Computed values

Crystal & Symmetry & Method & Remark & Result \\
\hline
monoclinic scandium indium aluminum nitride ScInAl$_{6}$N$_{8}$ & #8 & PET-MAD-S 1.6 (machine-learned potential) & - & cell volume V 368.2 Å³; number of formula units Z 2 \\
hexagonal yttrium silicide YSi$_{2}$ & #191 & MACE-MPA-0 (machine-learned potential) & - & cell volume V 57.96 Å³; number of atoms in the cell 3; volume per atom 19.32 Å³ \\
SbSe4I & C2/m & vdW-DF-cx & - & cell volume V 338.5 Å³; number of atoms in the cell 12 \\
Pt3Se2 & R32 & MACE-MPA-0 (machine-learned potential) & - & cell volume V (hexagonal axes) 286.1 Å³; number of atoms in the cell 15; volume per atom 19.07 Å³ \\
cubic gadolinium palladium boride GdPd$_{7}$B$_{2}$ & #225 & r2SCAN meta-GGA & - & cell volume V (40 atoms) 596.4 Å³; volume per atom 14.91 Å³ \\
CsLaNb2O7 & Pmc21 & r2SCAN meta-GGA & - & cell volume V (22 atoms) 343.9 Å³ \\
zinc-blende CdSe & - & OFR2 & - & cell volume V (Z = 4) 224.8 Å³ \\
hexagonal Th-Co compound ThCo$_{2}$ & #191 & PET-OMat-S (machine-learned potential) & - & cell volume V (3 atoms) 53.58 Å³ \\
Cu4LiI5 & R-3m & DFT (PBEsol) & - & cell volume V (hexagonal axes, 30 atoms) 677.0 Å³ \\
A15 Ta$_{3}$Ge & - & PET-OMat-S (machine-learned potential) & - & cell volume V 139.2 Å³; number of atoms in the cell 8 \\
Ge4As3P & I4mm & DFT-LDA & - & cell volume V 302.5 Å³; number of atoms in the cell 16 \\
monoclinic barium zinc chloride BaZn$_{2}$Cl$_{6}$ & #3 & r2SCAN+rVV10 & - & cell volume V (9 atoms) 243.7 Å³ \\
tetragonal lanthanum chromium oxide La$_{2}$CrO$_{6}$ & #121 & r2SCAN meta-GGA & - & cell volume V (Z = 2) 284.0 Å³ \\
PbRhCl6 & R-3m & SevenNet-l3i5 (machine-learned potential) & doubtful: it relaxed to a cell whose proportions differ from the given one's by over 8% & cell volume V (hexagonal axes, Z = 3) 743.9 Å³; volume per atom 30.99 Å³ \\
orthorhombic Re-Pd compound RePd$_{5}$ & #65 & r2SCAN meta-GGA & - & cell volume V (Z = 2) 176.9 Å³ \\
orthorhombic tin tungsten sulfide SnWS$_{4}$ & #51 & PET-OMat-S (machine-learned potential) & doubtful: the cells may differ in a second way, such as a distortion that only some of them made, so their differences needn't come from the stated change & cell volume V (Z = 2) 260.4 Å³ \\
tetragonal barium neodymium scandium oxide BaNd$_{2}$Sc$_{2}$O$_{7}$ & #136 & r2SCAN meta-GGA & - & cell volume V 685.0 Å³; number of atoms in the cell 48; volume per atom 14.27 Å³ \\
orthorhombic Ti-Ru-Al compound TiRu$_{3}$Al$_{5}$ & #44 & SevenNet-l3i5 (machine-learned potential) & - & cell volume V (Z = 2) 307.9 Å³; volume per atom 17.10 Å³ \\
gamma-P$_{3}$N$_{5}$ & #44 & r2SCAN meta-GGA & - & cell volume V (16 atoms) 155.4 Å³ \\
rhombohedral Co-Cu compound Co$_{2}$Cu$_{3}$ & #166 & DFT (PBEsol) & - & cell volume V (hexagonal axes) 164.2 Å³; number of atoms in the cell 15 \\
orthorhombic lutetium gallium aluminum phosphide LuGa$_{2}$Al$_{4}$P$_{7}$ & #44 & PET-OMAD-S (machine-learned potential) & - & cell volume V (28 atoms) 599.1 Å³; volume per atom 21.39 Å³ \\
PtNi3GeSi3 & Pm & PET-OMat-S (machine-learned potential) & - & cell volume V (8 atoms) 106.9 Å³ \\
GaInN2 & P3m1 & revPBE & - & cell volume V 56.79 Å³; number of formula units Z 1 \\
rhombohedral ordered Ga$_{0.5}$Al$_{1.5}$O$_{3}$ & #167 & PBE0 & - & cell volume V (hexagonal axes, 120 atoms) 1051 Å³ \\